Simulation summary

formula	symmetry	case	method	remark	result
ReTa₂S₂Se₄	P3m1	-	rev-vdW-DF2	-	formation energy per atom -0.65 eV/atom
seleninyl fluoride (SeOF₂)	P2₁/m	at 3 GPa	rVV10	-	frequency of the lowest Γ-point optical mode (negative values denote imaginary frequencies) 84.51 cm^-1
KBeCl3	C2/m	-	r²SCAN+rVV10 shifted to the HSE06 gap	-	direct absorption edge (α = 1 μm⁻¹) 7.41 eV; theoretical energy difference ΔE (absorption onset minus band gap) 0.17 eV; direct absorption edge (α = 10 μm⁻¹) 8.01 eV; α_dir(589 nm) 0.00 per μm; η_max of an ideal 0.5 μm thick solar cell (direct transitions only) 0.0 %
gallium arsenide (GaAs)	-	migration of the Se_As–V_As pair, charge state -2	RPA+ on HSE06's orbitals	The program warned of gap_may_close; this method missed its lab check	barrier to long-range migration in 3D 3.10 eV
Pd₅CuAg₂ intermetallic	I4/mmm	-	r²SCAN	-	main component Vzz of the EFG tensor at Cu 0.45 ×10²¹ V/m²; Cu-site field-gradient asymmetry parameter 0.00; magnitude of the Cu quadrupole coupling constant 2.37 MHz; highest ν_NQR(Cu) 1.19 MHz
Fe4RhIr	C2/m	-	r²SCAN	-	d ln M/d ln V 0.44; bulk modulus (K) 210 GPa
Cd3Zn2TeSe4	Imm2	-	HSE	-	theoretical Eg 1.27 eV
Sc₅IrPt₂ intermetallic	Pbam	-	r²SCAN	-	absorption cross section per unit volume of a small sphere in water from 400 to 700 nm 16 μm²/μm³; absorption cross section per unit volume of a small sphere in water from 700 to 1350 nm 5.3 μm²/μm³
iron cobalt nickel boride Fe₂CoNi₃B₃	Fmmm	-	r²SCAN	-	volume 8.8 A^3/atom
ScNi₂Cu intermetallic	P4/mmm	-	r²SCAN	-	interband part of Im ε(ω) at a photon energy of 0.5 eV 6.7; interband part of Im ε(ω) at a photon energy of 0.75 eV 21; interband part of Im ε(ω) at a photon energy of 1 eV 29; interband part of Im ε(ω) at a photon energy of 1.25 eV 42; interband part of Im ε(ω) at a photon energy of 1.5 eV 58; interband part of Im ε(ω) at a photon energy of 2 eV 33
LaPt2ZnGa2	P-3m1	-	r²SCAN	-	density of electronic states at εF 0.50 per eV per atom
LaNi2In3	P6/mmm	-	r²SCAN	-	La 5d orbital occupancy per atom 2.2; occupied La 5d band center relative to the Fermi level -2.28 eV; La 4f orbital occupancy per atom 0.2; occupied La 4f band center relative to the Fermi level -1.62 eV; Ni 3d orbital occupancy per atom 8.9; occupied Ni 3d band center relative to the Fermi level -1.69 eV